First-principles data

We ran r2SCAN on SrCu4Ge2 [Cmmm] and found that its permittivity at 633 nm (ε1) is -7.2 and its permittivity at 633 nm (ε2) is 13.

When trigonal Zn₃Pd₂Ni [No. 164] is calculated with r2SCAN, the permittivity at 633 nm (ε1) is -4.9 and the permittivity at 633 nm (ε2) is 14.

When tetragonal CrRu₂Ge [No. 123] is calculated with r2SCAN, the permittivity at 633 nm (ε1) is 6.5 and the permittivity at 633 nm (ε2) is 30.

When Sr2Zn5Ga [Cmcm] is calculated with r2SCAN, the permittivity at 633 nm (ε1) is -9.4 and the permittivity at 633 nm (ε2) is 17.

We ran r2SCAN on tetragonal MgSc₂Si₂ [No. 127] and found that its permittivity at 633 nm (ε1) is 5.3 and its permittivity at 633 nm (ε2) is 23.

We ran r2SCAN on hexagonal ZnCo₆Fe [No. 187] and found that its permittivity at 633 nm (ε1) is -5.9 and its permittivity at 633 nm (ε2) is 26.

We ran r2SCAN on monoclinic Pd₄Ba₃Ge₂ [No. 12] and found that its permittivity at 633 nm (ε1) is 0.22 and its permittivity at 633 nm (ε2) is 11.

When hexagonal Al₃CuPt₂Zr₃ [No. 189] is calculated with r2SCAN, the permittivity at 633 nm (ε1) is -2.0 and the permittivity at 633 nm (ε2) is 27.

We ran r2SCAN on hexagonal Ga₃Ba₂Si [No. 187] and found that its permittivity at 633 nm (ε1) is 6.5 and its permittivity at 633 nm (ε2) is 8.3.

When tetragonal SnRh₂LaP [No. 129] is calculated with r2SCAN, the permittivity at 633 nm (ε1) is 1.2 and the permittivity at 633 nm (ε2) is 14.

We ran r2SCAN on rhombohedral Pt₂RuSc₄ [No. 166] and found that its permittivity at 633 nm (ε1) is -3.9 and its permittivity at 633 nm (ε2) is 15.

When trigonal SnPd₆Y₂ [No. 164] is calculated with r2SCAN, the permittivity at 633 nm (ε1) is 0.80 and the permittivity at 633 nm (ε2) is 21.

When cubic InCu₆Sr₁₂ [No. 204] is calculated with r2SCAN, the permittivity at 633 nm (ε1) is -5.4 and the permittivity at 633 nm (ε2) is 13.

When tetragonal AgPdSrAs₂ [No. 129] is calculated with r2SCAN, the permittivity at 633 nm (ε1) is -3.8 and the permittivity at 633 nm (ε2) is 6.9.

When YCo3Al2 [P6/mmm] is calculated with r2SCAN, the permittivity at 633 nm (ε1) is -3.3 and the permittivity at 633 nm (ε2) is 17.

We ran r2SCAN on hexagonal CuPtSr₂P₂ [No. 187] and found that its permittivity at 633 nm (ε1) is 3.3 and its permittivity at 633 nm (ε2) is 5.9.

When monoclinic GaPtLa₂ [No. 11] is calculated with r2SCAN, the permittivity at 633 nm (ε1) is -6.3 and the permittivity at 633 nm (ε2) is 12.

We ran r2SCAN on orthorhombic RuWTa₃ [No. 63] and found that its permittivity at 633 nm (ε1) is 6.8 and its permittivity at 633 nm (ε2) is 39.

When MgTlP [R-3m] is calculated with r2SCAN+rVV10, the permittivity at 633 nm (ε1) is 18 and the permittivity at 633 nm (ε2) is 5.6.

We ran r2SCAN on cubic Al₁₂NiLa₄ [No. 229] and found that its permittivity at 633 nm (ε1) is -2.6 and its permittivity at 633 nm (ε2) is 29.

We ran r2SCAN on YMgPdZn [F-43m] and found that its permittivity at 633 nm (ε1) is -7.5 and its permittivity at 633 nm (ε2) is 5.3.

When monoclinic CoHf₂P [No. 11] is calculated with r2SCAN, the permittivity at 633 nm (ε1) is 3.1 and the permittivity at 633 nm (ε2) is 15.

When orthorhombic WTi₃ [No. 63] is calculated with r2SCAN, the permittivity at 633 nm (ε1) is -2.3 and the permittivity at 633 nm (ε2) is 15.

When rhombohedral Pd₄Mg₂ScY [No. 166] is calculated with r2SCAN, the permittivity at 633 nm (ε1) is -3.2 and the permittivity at 633 nm (ε2) is 6.1.